Computed values

## AuSiP (R3m)
HSE results
calculated band gap: 1.38 eV

## LiCd2P2 (I4/mmm), on the lattice of LiCu2P2
GGA-PBE results
density of states within about 0.2 eV of the Fermi level: 0.356 states/eV per atom

## NbW3Se8 (Pmm2), neutral Se vacancy (site 1 of 4), 24-atom cell, from the pure elements
r²SCAN+D3(BJ) results
formation energy: 3.55 eV

## L1₁-ordered PtCu, +4.5% uniaxial strain along [0001], other dimensions held
SevenNet-0 (machine-learned potential) results
lowest optical phonon at the zone centre (negative if imaginary): 77.90 cm⁻¹